Ac5GeTe4 (No. 87); r2SCAN+rVV10; total spin moment: 0.00 μB/formula unit
MnPd3Ni4 (I4/mmm); r²SCAN (remark: another spin order may be lower); net magnetic moment: 7.89 μB per formula unit
Mn3FeRh12 (No. 123); r²SCAN; net magnetic moment: 0.61 μB per formula unit
V5W3Re10Al2 (I4/mmm); r²SCAN; magnetic moment per formula unit: 0.00 μB
Ti4Ag3AuHg8 (No. 139); r²SCAN (remark: another spin order may be lower); net magnetic moment: 7.95 μB per formula unit
CsCaHF2 (No. 123); r2SCAN+rVV10; magnetic moment per formula unit: 0.00 μB
Eu3V2O7 (No. 139); r²SCAN; magnetic moment: 17.20 μB per formula unit
Si2O3Cl2 (I-42d); r2SCAN+rVV10; net magnetic moment: 0.00 μB per formula unit
L12-ordered CoPd3; PBE; magnetic moment: 3.16 μB/formula unit
FeBe4Ge (F-43m); r²SCAN; total magnetic moment per formula unit: 0.00 μB
MnFe3Pt4 (No. 139); revTPSS (remark: not the ground state); net moment per formula unit: 14.08 μB
Mn2VS4 (Cm); r2SCAN+rVV10 (remark: the magnetic order is undecided); magnetic moment: 0.00 μB/formula unit
BaAl2Si4S12 (P4/mcc); r2SCAN+rVV10; total spin moment per formula unit: 0.00 μB
KGdS2 (R-3m); PBEsol+SOC (remark: other calculations of this phase find no net moment); total spin moment: 6.95 μB per formula unit
BiSc2Te2 (No. 166); r²SCAN; total magnetic moment per formula unit: 0.00 μB
Y2Zn7Al (No. 99); r²SCAN; total magnetic moment: 0.00 μB/formula unit
CuZnSn2O6 (No. 146); PBE (remark: another spin order may be lower); total spin moment: 1.0 μB per formula unit
Sn2TiNbO6 (No. 123); PBEsol; net moment: 0.24 μB/formula unit
Ba4SrZr5O15 (No. 166); r²SCAN; total spin moment per formula unit: 0.00 μB
IrTeI (No. 156); vdW-DF-cx; total spin moment: 0.00 μB per formula unit
LiSr2NpO6 (No. 14); PBE; magnetic moment: 0.00 μB/formula unit
Sc8As4Se3 (No. 12); PBEsol; total spin moment per formula unit: 0.00 μB
Magnéli phase tetratitanium heptaoxide; LAK; magnetic moment per formula unit: 2.00 μB
Tb3Rh2Cd3 (No. 189); r²SCAN (remark: 4f moments left out); net moment: 0.00 μB/formula unit